DFT results

* LiCmTi2O6 (space group Pmc21): DFT (r2SCAN) net magnetic moment 0.00 μB per formula unit
* K3CmV2O8 (space group P21/m): DFT (r2SCAN) net magnetic moment 0.00 μB per formula unit
* K8CmO6 (space group R-3): DFT (r2SCAN) net magnetic moment 6 μB per formula unit, magnetization 0.25 T